AgSbH2Cl8 (#12)
functional: r2SCAN+rVV10
electron effective mass: 3.30 electron masses

Ag2ZnF8 (silver zinc fluoride) (#124)
functional: r2SCAN
electron effective mass: 2.00 electron masses

C5H5N5 (P21/c)
functional: r2SCAN+rVV10
electron effective mass: 3.50 electron masses

KZnAlF6 (Pnma)
functional: r2SCAN
electron effective mass: 0.58 electron masses

Na2Pb2MgO6 (sodium lead magnesium oxide) (#12)
functional: r2SCAN
electron effective mass: 0.37 electron masses

LaTiSiO5 (#15)
functional: r2SCAN+U
electron effective mass: 2.10 electron masses

Sn2TeS6 (P-31m)
functional: TASK
electron effective mass: 0.65 electron masses

Ga3AlAsSb3 (Cm)
functional: r2SCAN
remark: doubtful
electron effective mass: 0.15 electron masses

Nb3SeI4Cl3 (P3m1)
functional: r2SCAN+rVV10
electron effective mass: 2.60 electron masses

Sr2MnNpO6 (strontium manganese neptunium oxide) (#14)
functional: r2SCAN+U
electron effective mass: 6.50 electron masses

Eu3MgTa2O9 (europium magnesium tantalum oxide) (#164)
functional: r2SCAN
electron effective mass: 0.59 electron masses

ordered Hg0.4Zn0.6S (#44)
functional: r2SCAN+SOC
electron effective mass: 0.13 electron masses